Ca2CuO3 (Immm) by DFT (PBEsol) → cell volume V (Z = 2) 147.3 Å³, volume per atom 12.27 Å³
trigonal Pb2AlLa (P-3m1) by DFT (PBEsol) → cell volume V (8 atoms) 233.9 Å³
monoclinic Cu2SiO6Se (C2) by r²SCAN+rVV10 → cell volume V (Z = 4) 476.8 Å³, volume per atom 11.92 Å³
trigonal Al2LaYO6 (P-3m1) by DFT (PBEsol) → cell volume V (Z = 1) 125.0 Å³
GdTlO2 (Pnma) by PBE+U → cell volume V 293.1 Å³, number of formula units Z 4, volume per atom 18.32 Å³
tetragonal TiWTa2C4 (I-4m2) by DFT (PBEsol) → cell volume V 167.8 Å³, number of formula units Z 2
monoclinic Ir8RhTi3 (P2/m) by PET-OMat-S (machine-learned potential) → cell volume V (Z = 1) 174.2 Å³
orthorhombic FeB2 (Pnma) by r2SCAN meta-GGA → cell volume V 84.96 Å³, number of atoms in the cell 12